Simulation summary

## EuB6 (Pm-3m)
PBE0 results
cell volume V: 72.38 Å³
number of atoms in the cell: 7

## CaFeC (P4/nmm)
DFT-PBEsol results
cell volume V: 93.67 Å³
number of formula units Z: 2
volume per atom: 15.61 Å³

## SrMgB2O5 (P21/c)
DFT-r2SCAN results
cell volume V: 775.4 Å³
number of formula units Z: 8
volume per atom: 10.77 Å³

## Mg2CoMnO4 (R3m)
r²SCAN+U results
cell volume V (hexagonal axes, Z = 3): 235.4 Å³
volume per atom: 9.810 Å³

## Hg2ZnSeTe2 (Cm)
DFT-PBEsol results
cell volume V: 363.5 Å³
number of formula units Z: 2

## Bi3S3O2 (I4/mmm)
r²SCAN+D3(BJ)-ATM results
cell volume V (32 atoms): 658.9 Å³
volume per atom: 20.59 Å³

## RbCd4Bi3 (P4/mmm)
DFT-PBEsol results
cell volume V (8 atoms): 252.8 Å³

## ordered In0.6Al0.4P0.4As0.6 (R3m)
DFT-HSE06 results
cell volume V (hexagonal axes): 752.1 Å³
number of atoms in the cell: 30

## Sr2TeSe (P4/mmm)
r²SCAN+rVV10 results
cell volume V: 135.5 Å³
number of formula units Z: 1

## Hf3TiCN3 (I4mm)
DFT-PBEsol results
cell volume V: 179.3 Å³
number of atoms in the cell: 16

## SrGaSn5 (R3m)
DFT-r2SCAN results
cell volume V (hexagonal axes): 1356 Å³
number of atoms in the cell: 42

## WTi5C3N3 (P4mm)
DFT-HSE06 results
cell volume V (Z = 1): 116.2 Å³
volume per atom: 9.685 Å³

## Li4Zn3In (P-4m2)
DFT-r2SCAN results
cell volume V: 123.3 Å³
number of atoms in the cell: 8

## NbRhAuZn (I-4m2)
DFT-r2SCAN results
cell volume V: 123.8 Å³
number of formula units Z: 2

## CoPd3Ni8 (C2/m)
DFT-r2SCAN results
cell volume V: 283.9 Å³
number of formula units Z: 2

## CaHgZn2O4 (I-42m)
DFT-r2SCAN results
cell volume V: 229.4 Å³
number of formula units Z: 2